Computed values

Task: estimate the a fit to the RPA's screening (on r2SCAN's bands) result for ordered Mg₀.₈Zn₀.₂O (C2/m).
Answer: inverse range of the screening 1.47 Å⁻¹

Task: estimate the DFT-r2SCAN result for NiRh2O6 (P-31m).
Answer: mean spins with what they induce (Ni) 1.52 μB and mean spins with what they induce (Rh) 1.76 μB

Q: What does DFT-r2SCAN give for Sc₆Si₂Te₃Se (C2/m)?
A: The resistivity times mean free path along worst axis is 38.7 ×10⁻¹⁶ Ω m².

Task: estimate the DFT-r2SCAN result for Sc₅Ti₂B₈C₂H₂ (R3m).
Answer: density 3.83 g/cm³, energy above competing phases 31 meV/atom, cohesive energy 6.07 eV/atom and states at Fermi level 0.25 per eV per atom

Task: estimate the PET-OMAD-S (machine-learned potential) result for Tl replacing In (11-fold site) in SrAg₆In₄ (P3) (1 of 12 replaced).
Answer: substitution energy 0.4 eV

Q: What does DFT-r2SCAN give for the (0001) facet of La₂RhAl₃ (P6₃/mmc) (outermost layer La, subsurface 3 Al)?
A: The work function is 1.8 eV.

Q: What does DFT-r2SCAN give for SrSc2O4 (C2/c)?
A: The calculated least direct gap is 4.63 eV.

Q: What does DFT-r2SCAN give for MgPa4O10 (I4/m)?
A: The states at the Fermi level is 0.40 per eV per atom.

Task: estimate the DFT-r2SCAN result for Ti₄Pd₅Zn (P4/mmm).
Answer: plasma frequency 4.09 eV, rms Fermi velocity 3.71 ×10⁵ m/s, resistivity times mean free path 11.8 ×10⁻¹⁶ Ω m², lowest plasma frequency 3.81 eV, highest plasma frequency 4.23 eV and resistivity times mean free path along best axis 11.0 ×10⁻¹⁶ Ω m²

Task: estimate the DFT-HSE06 result for Cu replacing Zn in Rb₂ZnH₄ (Pnma).
Answer: transition level above valence band (+1/0) 2.56 eV, transition level below conduction band (+1/0) 2.63 eV, transition level above valence band (0/-1) 2.76 eV and transition level below conduction band (0/-1) 2.44 eV

Q: What does DFT-r2SCAN give for MnZrS3 (P21/m)?
A: The Curie Weiss temperature is -221 K.

Q: What does mBEEF give for the (101̄0) facet of Rb₂NaRhCl₆ (P3̄m1) (film thickness 6.0 Å) (remark: doubtful: it includes the strain energy of another functional's geometry)?
A: The surface energy is 0.1 J/m2.

Q: What does DFT-r2SCAN give for HfPdNi₂Si₄ (Pm) (remark: doubtful: it relaxed to a cell whose proportions differ from the given one's by over 8%)?
A: The density of states within about 0.2 eV of the Fermi level is 0.381 states/eV per atom.

Q: What does DFT-r2SCAN give for Li₅ReO₆ (C2/m)?
A: The highest phonon frequency is 830 cm-1, the mean phonon frequency is 396 cm-1, the Debye temperature of the mean phonon frequency is 760 K, the widest phonon gap is 8 cm-1, the zero point energy is 73.7 meV/atom and the isochoric specific heat at 298 K is 0.693 J/(g K).

Q: What does r2SCAN+rVV10 give for a 2D slab of SrGe₂As₂ (R3̄m) (1L)?
A: The cleavage energy is 0.8 J/m2.

Q: What does DFT-HSE06 give for TbBi₂O₄Cl (P4/mmm)?
A: The electronic permittivity is 4.86, the refractive index is 2.21, the birefringence is 0.146, the reflectance below the gap is 0.141 and the electronic polarisability is 18.1 Å³ per formula unit.

Q: What does r2SCAN with spin–orbit coupling give for holes in BaAlNbO5 (C2/c)?
A: The Seebeck coefficient at 900 K (doping 1e+18 per cm³) is 824 μV/K, the Seebeck coefficient at 900 K (doping 1e+19 per cm³) is 626 μV/K, the Seebeck coefficient at 900 K (doping 1e+20 per cm³) is 427 μV/K and the Seebeck coefficient at 900 K (doping 1e+21 per cm³) is 230 μV/K.

Q: What does r2SCAN+rVV10 give for KNaN (C2/m)?
A: The field gradient Vzz (K) is 1.25 ×10²¹ V/m², the field gradient's asymmetry (K) is 0.35, the quadrupole coupling size (K) is 1.82 MHz, the highest NQR line (K) is 0.927 MHz, the field gradient Vzz (Na) is 0.23 ×10²¹ V/m² and the field gradient's asymmetry (Na) is 0.60.

Task: estimate the DFT-PBEsol result for CaHfO₃ (R3c).
Answer: lowest optical phonon at the zone centre (negative if imaginary) 158.6 cm⁻¹

Task: estimate the r2SCAN+rVV10 with HSE06 band edges result for a bilayer with BiOBr on top of ZrSe₂ (remark: this method failed a lab check: barrier for holes).
Answer: hole barrier from the lower sheet into the upper 1.92 eV

Task: estimate the DFT-r2SCAN result for La₅In₂Sb (I4/mcm).
Answer: magnetisation 0.019 T and spin polarisation at Fermi level 11 %

Task: estimate the r2SCAN+rVV10 result for cubic Sc₄C₃(100) with a cubic AuZn(100) overlayer.
Answer: shortest distance across 2.10 Å

Task: estimate the HSE06 with spin–orbit coupling result for MgGa₂SnAs₄ (I4̄2m).
Answer: undoped carriers of each sign (600 K) 1.9e+14 per cm³ and undoped carriers of each sign (900 K) 1.5e+16 per cm³

Task: estimate the DFT-r2SCAN result for Mg6NbGa12 (R-3).
Answer: reflectance (450 nm) 75 %, reflectance (550 nm) 76 %, reflectance (633 nm) 78 % and reflectance (650 nm) 78 %